Crystal & Symmetry & System & Method & Result \\
\hline
Sr3TeSe2 & P-3m1 & - & r2SCAN+rVV10 & vibrational entropy (50 K) 34.8 J/(mol K); vibrational entropy (100 K) 102.0 J/(mol K); vibrational entropy (200 K) 193.8 J/(mol K); vibrational entropy (298 K) 251.4 J/(mol K); vibrational entropy (600 K) 354.6 J/(mol K); vibrational entropy (1000 K) 430.8 J/(mol K) \\
cubic intermetallic SrTl3 & Pm-3m & - & r2SCAN & energy above hull 30 meV/atom; cohesive energy 2.32 eV/atom; states at Fermi level 0.55 per eV per atom; unenhanced Sommerfeld coefficient 5.20 mJ/(mol K²); density 9.61 g/cm³; formation energy with spin-orbit coupling -0.357 eV/atom \\
trigonal intermetallic TiPd2Zn2In & P-3m1 & - & r2SCAN & energy above hull 79 meV/atom; cohesive energy 3.47 eV/atom; states at Fermi level 0.68 per eV per atom; unenhanced Sommerfeld coefficient 9.66 mJ/(mol K²); density 8.84 g/cm³ \\
Co4In & I4/m & - & r2SCAN & energy above hull 179 meV/atom; cohesive energy 4.09 eV/atom; states at Fermi level 0.71 per eV per atom; unenhanced Sommerfeld coefficient 8.30 mJ/(mol K²); density 9.15 g/cm³ \\
cubic intermetallic TaRuOsAl & F-43m & - & r2SCAN & energy above hull 0.0 meV/atom; cohesive energy 7.24 eV/atom; states at Fermi level 0.018 per eV per atom; unenhanced Sommerfeld coefficient 0.16 mJ/(mol K²); density 14.13 g/cm³; formation energy with spin-orbit coupling -0.746 eV/atom \\
orthorhombic La4SbS3 & Pmmm & - & r2SCAN+rVV10 & energy above hull 62 meV/atom; cohesive energy 5.79 eV/atom; states at Fermi level 0.52 per eV per atom; unenhanced Sommerfeld coefficient 9.84 mJ/(mol K²); density 5.79 g/cm³; formation energy with spin-orbit coupling -2.169 eV/atom \\
orthorhombic intermetallic BaLaAg2 & Pmn21 & - & r2SCAN & energy above hull 33 meV/atom; cohesive energy 3.16 eV/atom; states at Fermi level 0.90 per eV per atom; unenhanced Sommerfeld coefficient 8.48 mJ/(mol K²); density 6.38 g/cm³ \\
AuZnGa4 & P222 & - & r2SCAN & energy above hull 133 meV/atom; cohesive energy 2.69 eV/atom; states at Fermi level 0.31 per eV per atom; unenhanced Sommerfeld coefficient 4.38 mJ/(mol K²); density 8.58 g/cm³; formation energy with spin-orbit coupling 0.011 eV/atom \\
tetragonal RuNbO4 (ruthenium niobium oxide) & P-421m & (001) face, 11.5 Å thin film & PBEsol+DMFT & electronic heat capacity coefficient γ 12.624 mJ/(mol K²) \\
Mg2Ni3Sn & R-3m & - & r2SCAN & energy above hull 33 meV/atom; cohesive energy 3.64 eV/atom; states at Fermi level 0.44 per eV per atom; unenhanced Sommerfeld coefficient 6.18 mJ/(mol K²); density 6.34 g/cm³; formation energy with spin-orbit coupling -0.196 eV/atom \\
rhombohedral ZrMoC2 (zirconium molybdenum carbide) & R-3m & - & r2SCAN & energy above hull 103 meV/atom; cohesive energy 7.12 eV/atom; states at Fermi level 0.31 per eV per atom; unenhanced Sommerfeld coefficient 2.92 mJ/(mol K²); density 7.62 g/cm³ \\
monoclinic SnBa2Te2S2 & P21/m & - & r2SCAN+rVV10 & vibrational entropy (50 K) 62.3 J/(mol K); vibrational entropy (100 K) 137.9 J/(mol K); vibrational entropy (200 K) 239.4 J/(mol K); vibrational entropy (298 K) 304.5 J/(mol K); vibrational entropy (600 K) 423.5 J/(mol K); vibrational entropy (1000 K) 512.4 J/(mol K) \\